First-principles data

At the r2SCAN+rVV10 level, orthorhombic Ba1 Ca2 S4 Sr1 (space group Imma) shows a bulk modulus of 56 GPa.
At the DFT-PBEsol level, tetragonal Li1 Se2 Zr1 (space group I4_1/amd) shows a bulk modulus of 76 GPa.